Simulation summary

Formula, Space group, System, Functional, Result
C3H8ON2, P2_12_12, -, r2SCAN+rVV10, formation energy from the elements -0.35 eV/atom
Y2GeNbN5, Cmc2_1, holes, HSE06 with spin–orbit coupling, highest power factor normalised by the relaxation time at room temperature with a Seebeck coefficient of magnitude no less than 100 microvolts per K 4.2 ×10¹⁰ W/(m K² s)
TiMnTe4, P-3m1, +2.25% shear strain between [11-20] and [0001], HSE06, density of states N(E) averaged over approximately E_F ± 0.2 eV 0.377 states/eV per atom; spin polarisation of the electronic states near the Fermi level 69.60 %; max. atomic spin moment m_s 3.985 μB
Sc2Rh5GeB2, P4/mbm, -, r2SCAN, Ge 4p PDOS per atom integrated over occupied states 2.9; occupied Ge 4p band centre relative to E_F -4.33 eV; B 2p PDOS per atom integrated over occupied states 2.5; occupied B 2p band centre relative to E_F -4.62 eV